First-principles data

## CsRbPb2Br6 (Pmn21)
r2SCAN+rVV10 results
remark: doubtful: it includes the strain energy of another functional's geometry
energy of mixing from CsPbBr3 and RbPbBr3 in the Pnma structure: 0.114 meV/atom